Simulation summary

[r²SCAN+rVV10] Tl₂Cu₂I₅ in C2/m: formation energy per atom = -0.34 eV/atom
[PET-MAD-S 1.6 (machine-learned potential)] Y₅InN₆ in P2/m: bulk elastic modulus = 156 GPa
[r²SCAN] Ba₂LaCu₆ in P6/mmm: interband contribution to ε2 at 3 eV = 8.9, interband contribution to ε2 at 5 eV = 3.6
[r²SCAN+rVV10] Ba₆As₃P in P2₁/c: modulus of rigidity = 6.5 GPa, Young's modulus = 18.2 GPa, Poisson's coefficient ν = 0.39, density = 4.49 g/cc, inverse volume compressibility = 26.7 GPa, universal elastic anisotropy (AU) = 11
[r²SCAN+rVV10] GdTe3 in Cmcm: net spin moment = 0.00 μB/atom
[GGA-PBEsol] Cs₂KMoF₆ in Fm3̄m: lowest zone-center optical phonon frequency (negative if imaginary) = 21.94 1/cm
[r²SCAN+rVV10] a-Ge₂₄S₇Se₆₃Te₆ (remark: a learned potential made the glass): density = 4.101 g/cc, Young's modulus = 14.027 GPa, average CN = 2.490, average distance between bonded atoms = 2.380 Å, ΔE_form = -0.138 eV/atom
[r²SCAN] Ba₅Ga₂Sn₅ in C2/m: partial DOS of Ba 5d states at EF per eV and Ba atom = 0.31, partial DOS of Ga 4s states at EF per eV and Ga atom = 0.008, partial DOS of Ga 4p states at EF per eV and Ga atom = 0.24, partial DOS of Sn 5s states at EF per eV and Sn atom = 0.027, partial DOS of Sn 5p states at EF per eV and Sn atom = 0.41